strontianite (SrCO3) | optB88-vdW | volume of the unit cell (20 atoms) 258.8 Å³